Computed values

According to HSE06, Ca3SrO4 in Pm-3m has an ion-clamped dielectric constant of 3.36, a refractive index n of 1.83, an optical birefringence of 0.000, a normal-incidence reflectivity from ε∞ of 0.086 and a clamped-ion polarisability of 12.4 Å³ per formula unit.
According to r2SCAN+rVV10 with HSE06 band edges, Fddd Sc2Se3(001) on Cmcm TlI(001) has a VBO (Sc2Se3 relative to TlI) of 0.714 eV.
According to RPA@r2SCAN, RbNbS2 in P-6m2 has a formation enthalpy of -1.39 eV/atom.
According to r2SCAN with HSE06 band edges, O vacancy in ZnAl10O16 in R3m (site 9b at 0.19 0.81 0.02, in the growth that favours it most) (remark: further charges may be stable) has a ΔHf (EF = E_VBM + Eg/2) of 2.17 eV.
At the r2SCAN level, Al2Pd8Ge in C2/m shows a L* (CIELAB colour) of 79, a CIE a* of 1, a CIELAB yellow-blue coordinate b* of 5 and a C*ab of 5.
At the r2SCAN level, AlMo6Si in Pm-3 shows a L* (CIELAB colour) of 81, a CIE a* of -1, a CIELAB yellow-blue coordinate b* of 2 and a C*ab of 2.
At the r2SCAN+U level, KCoS2O8 in C2/m shows an absolute value of the nuclear quadrupole coupling constant of cobalt of 188 MHz, a highest ν_NQR(Co) of 38.4 MHz, an electric field gradient Vzz at S of -2.72 ×10²¹ V/m², a sulfur electric field gradient (EFG) asymmetry parameter of 0.08, an absolute value of the nuclear quadrupole coupling constant of sulfur of 4.57 MHz and a highest ν_NQR(S) of 2.29 MHz.
According to r2SCAN+rVV10 with HSE06 band edges, F_Se in tetradymite-type Bi2TeSe2 (Δμ at the growth limit of lowest defect ΔHf) (remark: further charges may be stable) has an energy of formation for net charge +1 with the electron chemical potential at the VBM of -0.02 eV and an energy of formation for net charge -1 with the electron chemical potential at the VBM of 2.24 eV.
According to r2SCAN with HSE06 band edges, interstitial Ca in CaZn(CO3)2 in R-3 (remark: further charges may be stable) has a (+/0) CTL above the VBM of 4.14 eV and a (+/0) CTL below the CBM of 2.04 eV.
At the r2SCAN + SOC level, mobile electrons in tin monosulfide (SnS) in P-1 (remark: The undoped crystal's own electrons and holes change the coefficient by 10 μV/K or more up to 10¹⁸ per cm³ at 900 K, and the second set's often at heavier doping and lower temperature too. Those values hang on the gap, and on giving electrons and holes the same relaxation time. r2SCAN usually makes a gap too narrow. HSE06 gives these bands a gap of 0.99 eV) shows a maximum PF/τ at room temperature of 9.3 ×10¹⁰ W/(m K² s), a maximum PF/τ at 600 K of 29 ×10¹⁰ W/(m K² s) and a maximum PF/τ at 900 K of 51 ×10¹⁰ W/(m K² s).
According to r2SCAN+rVV10, UTl2RbBr8 in P2/m has an absolute local spin moment on U including SOC of 1.11 μB.
At the r2SCAN+rVV10 level, Ta2NaTe4 in C2/m shows a N(EF) with SOC of 0.36 per eV per atom.